Simulation summary

At the HSE06 hybrid DFT level, GdTa7O19 [P-6c2, No. 188] shows a theoretical bandgap of 4.80 eV.